Computed values

Y2ZrIr3 intermetallic [P-3m1, no. 164] by HSE06 -> V/N 19.1 Å^3/atom